formula & space group & theory & result \\
\hline
MoSi2-type Ti$_{2}$Zn & - & r²SCAN+SOC & unit-cell volume 96.48 Å³; number of atoms in the cell 6 \\
ThBe$_{2}$C$_{2}$ (thorium beryllium carbide) & P$\bar{3}$m1 & r2SCAN & cell volume 60.30 Å³; number of formula units Z 1 \\
Hf-Au compound Hf$_{7}$Au$_{10}$ & Cmce & r2SCAN & cell volume 1285 Å³; number of atoms in the cell 68; volume per atom 18.89 Å³ \\
Pt3S2 & R32 & PBEsol & unit cell volume (hexagonal axes, Z = 3) 251.3 Å³; volume per atom 16.75 Å³ \\
ilmenite nickel titanium trioxide & - & rVV10 & volume of the conventional unit cell (hexagonal axes) 310.5 Å³; number of atoms in the cell 30 \\
Ta-W-Ga compound Ta$_{2}$W$_{3}$Ga & Cmmm & PET-OMAD-S (machine-learned potential) & cell volume V (12 atoms) 192.5 Å³ \\
MoWO$_{6}$ (molybdenum tungsten oxide) & P4mm & PET-OMAD-S (machine-learned potential) & conventional cell volume (8 atoms) 111.5 Å³ \\
TaMo$_{2}$N$_{3}$ (tantalum molybdenum nitride) & R32 & PET-OMat-S (machine-learned potential) & volume of the conventional unit cell (hexagonal axes) 187.7 Å³; number of formula units Z 3 \\
Zr-Co-Sn compound ZrCoSn & P$\bar{6}$2m & r2SCAN & unit cell volume 158.8 Å³; number of formula units Z 3; volume per atom 17.64 Å³ \\
cubic PbTiO3 & Pm-3m & PBEsol & unit cell volume (Z = 1) 60.43 Å³ \\
GeP$_{2}$Te$_{4}$ & I$\bar{4}$m2 & PBEsol & volume of the conventional unit cell (14 atoms) 355.8 Å³ \\
Li-Pd-Cu compound LiPd$_{2}$Cu$_{5}$ & Pbam & r2SCAN & conventional cell volume 197.9 Å³; number of atoms in the cell 16; volume per atom 12.37 Å³ \\